crystal & symmetry & case & functional & binding energy of one added Ni atom [eV] & volume that one added Ni atom takes up [Å³] & change of the cell's net moment with one Ni atom added [μB] \\
\hline
FeGa & R-3m & interstitial Ni & r2SCAN meta-GGA & -0.52 & 12.7 & 0.31 \\